Computed values

| Compound | Space group | Case | Functional | Λ$_{median}$ of heat-carrying phonons [nm] | Median heat-carrier speed [km s⁻¹] | Median lifetime of the phonons responsible for heat conduction [ps] |
|---|---|---|---|---|---|---|
| Ag$_5$Ba$_2$S$_6$Y | C2/m | for T = 300 K | DFT (r2SCAN) | 5.0 | 1.8 | 3.4 |